Calculated properties

r²SCAN run on orthorhombic Ga2B3P5 (space group No. 44) finished: volume of the unit cell (Z = 2) = 293.6 Å³
MS1 run on Ba2LaTaO6 (space group R-3) finished: volume of the conventional unit cell (hexagonal axes, 30 atoms) = 487.5 Å³
r²SCAN run on 2H delafossite AuAlO2 finished: volume of the conventional unit cell = 89.04 Å³, number of atoms in the cell = 8
r²SCAN+U run on monoclinic Be2NiMnAl2O8 (space group No. 14) finished: volume of the conventional unit cell = 237.7 Å³, number of atoms in the cell = 28
MACE-MPA-0 (machine-learned potential) run on La2TiNiO6 (space group Fm-3m) finished: unit-cell volume (Z = 4) = 488.1 Å³
MACE-MPA-0 (machine-learned potential) run on tetragonal Y2SbSe (space group No. 123) finished: volume of the conventional unit cell (Z = 1) = 108.9 Å³, volume per atom = 27.24 Å³
revPBE run on CuHf (space group Pm-3m) finished: volume of the conventional unit cell (2 atoms) = 34.93 Å³
r²SCAN+U run on monoclinic Na3NiPd3O8 (space group No. 12) finished: volume of the unit cell = 346.2 Å³, number of atoms in the cell = 30
GGA-PBE run on Ga2LuAlO6 (space group R3) finished: cell volume V (hexagonal axes) = 316.3 Å³, number of atoms in the cell = 30
HSE run on triclinic BaCuO4 (space group No. 2) finished: volume of the conventional unit cell = 174.0 Å³, number of formula units Z = 2
SevenNet-0 (machine-learned potential) run on A15 V3Sb (space group No. 223) finished: unit-cell volume = 119.7 Å³, number of formula units Z = 2
r²SCAN run on tetragonal lead zirconate titanate 50/50 (space group No. 107) finished: cell volume V (20 atoms) = 271.2 Å³
SevenNet-l3i5 (machine-learned potential) run on tetragonal Zr3AgZn2 (space group No. 123) finished: cell volume = 115.9 Å³, number of atoms in the cell = 6, volume per atom = 19.31 Å³
r²SCAN+rVV10 run on monoclinic Ag4CuCl8 (space group No. 12) finished: unit cell volume (Z = 2) = 586.6 Å³
GGA-PBE run on orthorhombic SnGeO4 (space group No. 65) finished: volume of the conventional unit cell = 133.7 Å³, number of atoms in the cell = 12
GGA-PBEsol run on orthorhombic SnMgSSe (space group No. 25) finished: unit cell volume (4 atoms) = 91.29 Å³, volume per atom = 22.82 Å³
r²SCANh run on orthorhombic chromous fluoride (space group No. 61) finished: volume of the conventional unit cell (Z = 4) = 147.4 Å³, volume per atom = 12.28 Å³
r²SCAN run on orthorhombic Ba2MgAs2 (space group No. 36) finished: unit cell volume (Z = 4) = 655.2 Å³
PET-OMat-S (machine-learned potential) run on orthorhombic Ni2GaAs (space group No. 26) finished: volume of the unit cell (Z = 2) = 110.2 Å³, volume per atom = 13.78 Å³
PET-OMAD-S (machine-learned potential) run on defect stannite zinc indium selenide finished: volume of the conventional unit cell (Z = 2) = 372.7 Å³
GGA-PBEsol run on AlIrNiGa (space group F-43m) finished: cell volume = 207.3 Å³, number of formula units Z = 4, volume per atom = 12.96 Å³
LDA run on orthorhombic nickel monosilicide (space group No. 59) finished: cell volume (Z = 2) = 43.85 Å³, volume per atom = 10.96 Å³
SOGGA run on chalcopyrite silver selenogallate finished: conventional cell volume (16 atoms) = 383.8 Å³
GGA-PBEsol run on rhombohedral copper indium disulfide (space group No. 160) finished: unit cell volume (hexagonal axes, 12 atoms) = 248.7 Å³, volume per atom = 20.73 Å³
GGA-PBEsol run on monoclinic NbW6 (space group No. 12) finished: volume of the unit cell (14 atoms) = 222.9 Å³, volume per atom = 15.92 Å³
r²SCAN+D3(BJ)-ATM run on rutile hafnium(IV) oxide finished: unit cell volume = 75.07 Å³, number of atoms in the cell = 6
PBE0 run on frankdicksonite (barium difluoride) finished: cell volume V (12 atoms) = 238.8 Å³
HSE run on tetragonal HfZr5N6 (space group No. 123) finished: unit cell volume = 141.9 Å³, number of formula units Z = 1
r²SCAN run on monoclinic U3N5 (space group No. 14) finished: volume of the unit cell = 919.7 Å³, number of atoms in the cell = 64, volume per atom = 14.37 Å³
PET-OMat-S (machine-learned potential) run on tetragonal CaIrCoSi2 (space group No. 119) finished: conventional cell volume (10 atoms) = 160.7 Å³
GGA-PBEsol run on tetragonal Sr2HfSnO6 (space group No. 123) finished: volume of the conventional unit cell = 135.8 Å³, number of atoms in the cell = 10, volume per atom = 13.58 Å³
r²SCAN+rVV10 run on InGe4SbTe6 (space group P-3m1) finished: volume of the unit cell = 337.3 Å³, number of atoms in the cell = 12